Simulation summary

At the r2SCAN+U level, the Nb(3d5/2) photoemission peak of orthorhombic Ni4Nb2O9 [Pbcn] shows a VBM-referenced binding energy (BE) of 205.25 eV.
According to HISS, the (101) surface of Nb4GaSb2 [I4/mcm] (11.2 Å film) (remark: doubtful: it includes the strain energy of another functional's geometry) has a surface energy γ of 1.93 J/m^2.
According to r²SCAN, Ba3Sr2Al5Sn [P-6m2] has a strontium electric field gradient (Vzz) of 1.27 ×10²¹ V/m², a quadrupole asymmetry parameter for strontium of 0.00, an absolute value of eQV_zz/h at the strontium nucleus of 9.39 MHz, a Sr NQR frequency ν_NQR (highest line) of 1.56 MHz, a tin electric field gradient (Vzz) of 8.59 ×10²¹ V/m² and a quadrupole asymmetry parameter for tin of 0.00.
According to r2SCAN+rVV10, tetradymite-type Sb2Te2Se [R-3m] has an average linear TEC at T = 100 K of 13.9 10⁻⁶/K, an average linear TEC at T = 200 K of 15.3 10⁻⁶/K, an average linear TEC at T = 300 K of 15.6 10⁻⁶/K, an average linear TEC at T = 400 K of 15.6 10⁻⁶/K, an average linear TEC at T = 500 K of 15.7 10⁻⁶/K and an average linear TEC at T = 700 K of 15.7 10⁻⁶/K.